{"formula": "UNi2P2", "sg": "I4/mmm", "xc": "PET-OMat-S (machine-learned potential)", "volume of the conventional unit cell (10 atoms) [Å³]": 138.8}